Computed values

r²SCAN run on Si(O2)2 [I41/amd, No. 141] finished: theoretical density = 2.22 g/cc, formation energy ΔEcp relative to the most competing phases = 723 meV/atom, cohesive energy per atom = 4.31 eV/atom
GGA-PBEsol run on zirconium hafnium oxide ZrHfO4 [I41/a, No. 88] finished: mean atomic volume = 10.9 Å^3/atom